Simulation summary

We ran r2SCAN on IrSi3P2 in P1, No. 1 and found that its E_coh (SOC) is 4.94 eV per atom.
We ran r2SCAN on OsRb2F8 in Imm2, No. 44 and found that its E_coh (SOC) is 3.84 eV per atom.